DFT results

| crystal | symmetry | method | remark | result |
|---|---|---|---|---|
| rhombohedral K₂Hf(IO₃)₆ | R3̄, No. 148 | DFT-r2SCAN | - | mean Bader basin volume (K) 20.0 Å³; mean Bader basin volume (Hf) 9.9 Å³; mean Bader basin volume (I) 16.7 Å³; mean Bader basin volume (O) 15.7 Å³ |
| tetragonal Sc₂TiIr₅B₂ | P4/mbm, No. 127 | DFT-r2SCAN | - | interband ε2 (3 eV) 22; interband ε2 (5 eV) 14 |
| rhombohedral NaSmSe₂ | R3̄m, No. 166 | DFT-HSE06 | 4f levels left out | calculated band gap 2.59 eV |
| orthorhombic Fe₂AuO | Ima2, No. 46 | DFT-r2SCAN | - | field gradient Vzz (O) -1.98 ×10²¹ V/m²; field gradient's asymmetry (O) 0.96; quadrupole coupling size (O) 1.23 MHz; highest NQR line (O) 0.327 MHz |